First-principles data

r2SCAN meta-GGA predicts that Nb1 O4 Rh1 [P2/c, monoclinic] (T = 600 K) has a 50% quantile of the κ_L-weighted phonon frequency distribution for a 100 nm grain size of 106 cm-1 and a 90% quantile of the κ_L-weighted phonon frequency distribution for a 100 nm grain size of 294 cm-1.